Crystal  Space group  expt.  Functional  vib. entropy (50 K) [J/(mol K)]  vib. entropy (100 K) [J/(mol K)]  vib. entropy (200 K) [J/(mol K)]  vib. entropy (298 K) [J/(mol K)]  vib. entropy (600 K) [J/(mol K)]  vib. entropy (1000 K) [J/(mol K)]
Ba2P7I  No. 11  -  r2SCAN+rVV10  50  124  239  323  485  610
α-PbBiVO5  -  -  r2SCAN  34.4  83.2  162.4  220.8  343.2  440.0
Co21Sn2B6  Fm-3m  -  r2SCAN  38  177  476  708  1172  1531
NaInSi2O6 pyroxene  -  -  r2SCAN  9  39  107  167  304  422
BaCaZnSb2  No. 36  -  r2SCAN+rVV10  33.5  89.0  164.5  212.0  298.0  361.0
margarosanite (Ca2PbSi3O9)  -  -  r2SCAN  22  74  182  273  482  658
ordered Hf0.25Ti0.75N  No. 221  -  r2SCAN  1.2  7.0  22.0  35.6  65.4  89.8
ScFe4P2  No. 136  -  r2SCAN  11.9  49.0  126.7  185.5  300.3  387.8
KVP2S7  No. 5  -  r2SCAN  47  118  235  324  499  636
ordered AgGaTe1.5S0.5  No. 5  -  r2SCAN+rVV10  34.0  74.8  131.6  168.8  236.8  287.6
MgZnSe2  P3m1  -  r2SCAN+rVV10  18.0  50.0  101.6  137.6  204.8  255.2
AgMgAsO4  No. 82  -  r2SCAN  23.8  58.8  118.3  165.9  268.8  352.8
AgMnCr4S8  No. 216  -  r2SCAN  27  99  252  370  599  776
MgAl2TeSe3  P1  -  r2SCAN+rVV10  32.2  84.0  168.7  229.6  345.1  433.3
CrNbS5  No. 11  -  r2SCAN+rVV10  10.5  42.0  113.4  170.8  284.2  371.0
Cu2CdSiTeSe3  No. 8  -  r2SCAN  48.0  121.6  230.4  303.2  438.4  539.2
Ba2ZnSb2  No. 72  -  r2SCAN+rVV10  42.5  105.0  183.5  232.0  318.0  381.5
Ca3Si2O7  Ima2  Ca3Si2O7 (P21/c): standard entropy = 210.87 J/(mol K) (298 K)  r2SCAN  10  44  130  204  373  515
cubic tin(II) tungstate (SnWO4)  -  SnWO4 (phase not stated): standard entropy = 151 J/(mol K) (298 K)  r2SCAN  25.2  61.8  121.2  164.4  254.4  326.4
La2Rh3Si5  No. 72  -  r2SCAN  23  86  205  291  457  582
Pd(BF4)F  No. 85  -  r2SCAN  18.2  53.9  114.8  161.7  261.8  345.1
CaZn13  No. 226  -  r2SCAN  55  183  384  514  753  930
CaCu4Al8  No. 139  -  r2SCAN  17  86  234  344  559  723
Hf4Co7Ge6  Im-3m  -  r2SCAN  39  151  364  515  801  1015